## SrPtPb (P2_13)
HSE06 results
DOS near E_F (about ±0.4 eV): 0.371 states/eV per atom

## Ru2Pt3 (R-3m), +1.6% biaxial strain in the (0001) plane
PET-OMat-S (machine-learned potential) results
softest optical mode frequency at q = 0 (negative if unstable): 54.09 cm-1

## Cd2SiO4 (I-42d)
PBEsol results
remark: without LO-TO splitting
highest phonon wavenumber at q = 0 (without LO–TO splitting): 890 cm-1

## SrCoZnGe2 (I-4m2)
r2SCAN + SOC results
orbital contribution to the Co magnetic moment with spins oriented along the c axis: 0.108 Bohr magnetons